| Compound | Space group | Method | Elastic shear modulus [GPa] | Modulus of elasticity [GPa] | Poisson ratio | Density ρ [g cm⁻³] | Hydrostatic bulk modulus [GPa] | Universal anisotropy index A^U |
|---|---|---|---|---|---|---|---|---|
| Ti2W2Mn | I4/mmm | DFT-r2SCAN | 75.1 | 194 | 0.29 | 11.1 | 153 | 0.07 |